At the rVV10 level, Se2SnTe2Zr in P2/m shows a lowest optical phonon frequency at Γ (imaginary shown as negative) of 22.90 1/cm. At the rVV10 level, ordered Tl2S0.5Se0.5 in C2/m (remark: without LO-TO splitting) shows a highest optical phonon frequency at Γ of 168 1/cm. According to r2SCAN meta-GGA, Cr4SnSe8 in R-3m has a net spin moment of 0.0 Bohr magnetons per atom. At the r2SCAN meta-GGA level, CuPPd2 in Pnma shows an occupation n_4d per Pd atom of 9.2, an occupied Pd 4d band center relative to the Fermi level of -3.61 eV, an occupation n_3d per Cu atom of 9.7, an occupied Cu 3d band center relative to the Fermi level of -3.03 eV, an occupation n_3p per P atom of 3.7 and an occupied P 3p band center relative to the Fermi level of -5.45 eV. According to r2SCAN meta-GGA, MoRh2Zn in P4/mmm has a Drude plasma frequency in the a direction of 6.6 eV and a c-axis plasma frequency of 6.3 eV. According to DD-RSH-CAM, substitutional Pm on the Te site in Cu10S13Te4 in Cm (crystallographic site 2a located at 0.21, 0, 0.53) (remark: 4f levels left out) has an ε(1+/2+) − Ev of 0.52 eV, an Ec − ε(1+/2+) of 0.96 eV, an ε(1−/1+) − Ev of 0.73 eV and an Ec − ε(1−/1+) of 0.76 eV. According to r2SCAN meta-GGA, Eu2CrH6 in Fm-3m has a minimum Cr–H interatomic distance of 1.73 angstrom and a minimum Eu–H interatomic distance of 2.62 angstrom. At the HSE06 hybrid DFT level, HfO4Sr2 in P42/ncm (temperature: 300) shows a κL,c (300 K, BTE, HSE06) of 1.37 W/m-K. According to r2SCAN+rVV10, C10H20ClNO3 in Cc has a theoretical minimum direct energy gap of 5.55 eV. According to r2SCAN meta-GGA, Ga3Ir2Rh in P4/mmm has an occupation n_4p per Ga atom of 2.1 and an occupied Ga 4p band center relative to the Fermi level of -5.48 eV. According to rigid-ion Morse (force field), SrMgO2 in P3121 (remark: without LO-TO splitting) has a highest optical phonon frequency at Γ of 665 1/cm. According to r2SCAN+rVV10 shifted to the HSE06 gap, AlGaK2Te4 in I-4 has a n(E ⊥ c) at 589 nm of 2.76 and a refractive index along the c axis at 589 nm of 2.59.